Simulation summary

Compound  Space group  Method  Result
Ca2Pt2Sn  Immm  PET-MAD-S 1.6 (machine-learned potential)  B0 77 GPa
La2IrAg  Pnma  r2SCAN  ΔEf -0.56 eV atom⁻¹